Computed values

At the r²SCAN level, orthorhombic YMg14Hf (Amm2) shows an E above hull of 79 meV per atom, a cohesive energy Ec of 2.10 eV atom⁻¹, a Fermi-level density of states of 0.53 per eV per atom, a γ_bare of 20.0 mJ/(mol K²), a volumetric mass density of 2.71 g/cm^3 and a ΔEf with SOC of 0.052 eV atom⁻¹.
At the PBEsol+DMFT level, hexagonal HfPdGe (P-6m2) shows a Sommerfeld coefficient of 2.754 mJ/(mol K²).
At the PBEsol+DMFT level, cubic CrSi (P2_13) shows a Sommerfeld coefficient of 9.148 mJ/(mol K²).
At the PBEsol+DMFT level, tetragonal Co2PdAl3 (P4/mmm) shows a Sommerfeld coefficient of 5.412 mJ/(mol K²).
At the PBEsol+DMFT level, tetragonal La2PdZnAs2O2 (P-4m2) shows a Sommerfeld coefficient of 10.088 mJ/(mol K²).
At the PBEsol+DMFT level, cubic NbAl3 (Pm-3m) shows a Sommerfeld coefficient of 5.520 mJ/(mol K²).
According to r²SCAN, trigonal CaNbSbO6 (P-31c) has a vibrational contribution to the entropy at 50 K of 12.6 J/(mol K), a vibrational contribution to the entropy at 100 K of 42.3 J/(mol K), a vibrational contribution to the entropy at 200 K of 109.8 J/(mol K), a vibrational contribution to the entropy at 298 K of 170.1 J/(mol K), a vibrational contribution to the entropy at 600 K of 302.4 J/(mol K) and a vibrational contribution to the entropy at 1000 K of 411.3 J/(mol K).
At the PBEsol+DMFT level, orthorhombic V2CrMoPt8 (Fmmm) (remark: not the ground state) shows a Sommerfeld coefficient of 47.16 mJ/(mol K²).